DFT results

- Y6Pt2S (P21/c): r2SCAN states at the Fermi level per eV per atom of its element (Y 4d) 0.95, states at the Fermi level per eV per atom of its element (Pt 5d) 0.16, states at the Fermi level per eV per atom of its element (S 3p) 0.048
- La3GaO6 (Cmc2_1, no. 36), La(i) defect: r²SCAN with HSE06 band edges emission width at 300 K (electron capture at charge +2) 0.63 eV
- Pt2CoIn (P4/mmm): PET-OMat-S (machine-learned potential) (remark: without LO-TO splitting) highest zone-center phonon 190 cm⁻¹
- Cu2ZnO4(100) surface (Fd-3m, no. 227), top layer a half-occupied layer of Zn, then 2 O: r2SCAN tensile surface stress averaged over directions 1.1 N/m
- Zr2Co2Ir2ZnAl (P-4m2, no. 115): r2SCAN magnetic moment 0.00 μB per atom
- K2CaZr(C2O4)4·8H2O (I-4, no. 82): r²SCAN+rVV10 field gradient Vzz (Ca) 0.74 ×10²¹ V/m², field gradient's asymmetry (Ca) 0.00, quadrupole coupling size (Ca) 0.729 MHz, highest NQR line (Ca) 0.156 MHz, field gradient Vzz (Zr) -1.31 ×10²¹ V/m², field gradient's asymmetry (Zr) 0.00
- beta-ruthenium tetraphosphide, temperature: 300: r2SCAN lattice thermal conductivity in its best direction at 300 K by the Boltzmann equation in r2SCAN 28.56 W/(m K), mean lattice thermal conductivity with one isotope of each element at 300 K by the Boltzmann equation in r2SCAN 28.66 W/(m K), share of the heat-carrying phonons' scattering that is by four-phonon collisions at 300 K by the Boltzmann equation in r2SCAN 1.7 %, free path beyond which half of the heat is carried at 300 K by the Boltzmann equation in r2SCAN 130.4 nm, lattice thermal conductivity along a at 300 K by the Boltzmann equation in r2SCAN 28.44 W/(m K), lattice thermal conductivity along b at 300 K by the Boltzmann equation in r2SCAN 27.66 W/(m K)
- ordered Mg0.75Hg0.25S (P-43m, no. 215), electron carriers: HSE06+SOC highest power factor over relaxation time (300 K) 2.0 ×10¹⁰ W/(m K² s), highest power factor over relaxation time (600 K) 5.4 ×10¹⁰ W/(m K² s), highest power factor over relaxation time (900 K) 9.7 ×10¹⁰ W/(m K² s)
- ZnSiSe3 (R-3): LDA (remark: doubtful: it relaxed to a cell whose proportions differ from the given one's by over 8%) formation energy -0.39 eV per atom
- ordered Ba0.5Sr0.5Ag2 (Immm, no. 71): r2SCAN width of hyperbolic range 0.00 eV, mean interband ε2 from 800 to 2500 nm 22
- CuMg(SeO3)2 (C2/m): r²SCAN+U mean Bader basin volume (Cu) 11.4 Å³, mean Bader basin volume (Mg) 4.8 Å³, mean Bader basin volume (Se) 15.8 Å³, mean Bader basin volume (O) 14.7 Å³
- MgRh2IrO6 (R3), at 600 K: r2SCAN cubic forces at classical thermal displacements percent of harmonic 19, four phonon percent of heat carrying phonons scattering 5, tunnelling percent of conductivity 3
- LiTlS (P4/nmm), Tl on Li's site, in the growth that favours it most: r²SCAN+rVV10 with HSE06 band edges formation energy with Fermi level in mid gap 0.87 eV
- lanthanum sulfide (P2_1/m, no. 11): r²SCAN+rVV10 shifted to the HSE06 gap calculated onset above band gap 0.77 eV, onset of direct absorption at 10 per μm 3.60 eV, direct absorption at 589 nm 0.00 per μm, efficiency of an ideal solar cell 0.5 μm thick by direct absorption 6.7 %
- LaIn2BiSe4 (P2/m, no. 10), -2.4% biaxial strain parallel to (010): PBEsol reflectance at 589 nm 47.38 %, refractive index at 589 nm 3.702, extinction coefficient at 589 nm 2.456, refractive index at 193 nm 0.968, extinction coefficient at 193 nm 1.969
- HfTaN3 (P6/mmm, no. 191): r2SCAN density 8.96 g/cm³, energy above competing phases 192 meV/atom, cohesive energy 7.10 eV/atom, states at Fermi level 0.15 per eV per atom